Computed values

RuGe (space group Pm-3m, #221) | LDA | unit-cell volume 26.47 Å³ | number of atoms in the cell 2